First-principles data

RhNi3 [Pm-3m], (111) surface, 4.1 Å film by PBEsol+DMFT → largest local d moment surviving at long times in the paramagnet 0.419 μB, largest instantaneous d-electron local moment 1.232 μB, mass enhancement factor 2.230
Ru₂Ir₂CuAl₃ [No. 166], (112̄0) surface plane, film thickness 4.2 Å by PBEsol+DMFT → largest local d moment surviving at long times in the paramagnet 0.427 μB, largest instantaneous d-electron local moment 1.598 μB, mass enhancement factor 1.280
YMg₃N₃ [No. 194] by HSE06 → calculated VBM–CBM gap 3.05 eV
rock-salt InN [Fm-3m], -1.5% uniaxial strain along [110] by GFN1-xTB (tight binding) → strain energy Es 1.471 meV atom⁻¹, uniaxial stress (tension positive) -2.370 GPa
Cu4TiS4 [I-42m] by r2SCAN → gravimetric heat capacity (T = 300 K) 0.480 J g⁻¹ K⁻¹
Sr₅Pd₂Sn [No. 140] by r2SCAN → palladium 4d occupation number per atom 9.7, DOS-weighted average of E − EF over occupied Pd 4d states -2.83 eV, tin 5s occupation number per atom 1.8, DOS-weighted average of E − EF over occupied Sn 5s states -7.04 eV, tin 5p occupation number per atom 4.3, DOS-weighted average of E − EF over occupied Sn 5p states -1.52 eV
C₄H₁₂Cl₂FeO₄ [No. 14] by r2SCAN+rVV10 → electric field gradient (EFG) Vzz at iron nuclei 16.5 ×10²¹ V/m², EFG asymmetry (Fe) 0.24, electric field gradient (EFG) Vzz at chlorine nuclei 6.51 ×10²¹ V/m², EFG asymmetry (Cl) 0.71, magnitude of CQ(Cl) 12.9 MHz, highest Cl NQR frequency 6.94 MHz
Bi₂S₂Te [No. 160] by GLLB-SC → average electron effective mass 0.23 m0
Cs₃Bi₅Cu₂S₁₀ [No. 58] by r2SCAN+rVV10 → shortest Cu–S bond length 2.32 Å, shortest Bi–S bond length 2.64 Å, shortest Cs–S bond length 3.40 Å
non-crystalline Al₀.₅₆Hf₀.₃₄Ti₀.₁O₁.₇₂ by r2SCAN+rVV10 (remark: a learned potential made the glass) → Cahill minimum lattice thermal conductivity at 300 K 1.2 W/mK, high-temperature amorphous limit of thermal conductivity (Cahill–Pohl) 1.4 W/mK, speed of sound (longitudinal) 5.96 km s⁻¹, transverse elastic wave velocity 3.15 km s⁻¹
La₈P₃Se₅ [No. 166] by r2SCAN+rVV10 → unscreened plasma energy of the conduction electrons 3.41 eV, minimum principal-axis bare plasma energy ħω_p,min 3.11 eV, lowest volume plasmon energy Ep 1.69 eV, spectral width of the transmission window above the plasmon 0.18 eV, fraction of incident sunlight absorbed by an opaque specimen 54 %, daylight transmission at 10 nm thickness 79 %
La₂FeAlO₆ [No. 148] by r2SCAN+U and HSE06 → static dielectric constant κ 31.2
Tl₂BaZnF₆ [No. 148] by r2SCAN shifted to the HSE06 gap → refractive index at 589 nm (E ⊥ c) 1.75, refractive index along the c axis at 589 nm 1.78
Sr2Mn2O4Se [Pnma] by r2SCAN → root mean square displacement (RMSD) of O along the crystallographic a axis at 298 K 0.086 Å, r.m.s. amplitude of vibration of oxygen parallel to the b axis at 298 K 0.082 Å, u_rms of O along c at 298 K 0.100 Å, root mean square displacement (RMSD) of Se along the crystallographic a axis at 298 K 0.099 Å, r.m.s. amplitude of vibration of selenium parallel to the b axis at 298 K 0.114 Å, u_rms of Se along c at 298 K 0.097 Å
Ba2Sb2O5 [Pnma] by r2SCAN → oxygen 2p occupation number per atom 5.2, barycentre of the filled part of the O 2p band referenced to the valence band edge Ev -2.25 eV
rock salt KBr, +1.5% strain applied along the [111] axis by G0W0+BSE → binding energy of the lowest Q = 0 exciton 0.813 eV, spectral position of the lowest-energy bright exciton 6.523 eV, n at 589 nm including e–h interaction 1.666 [experimental value: unstrained KBr (Fm-3m): exciton binding energy 0.7 eV, refractive index 1.52 (infrared window material)]